DFT results

Crystal	Symmetry	Theory	Average Cu Bader charge [e]	Average Zn Bader charge [e]	Average Al Bader charge [e]	Average Se Bader charge [e]
copper zinc aluminum selenide Cu₂ZnAlSe₄	I4̄2m	r2SCAN	0.48	0.81	2.20	-0.99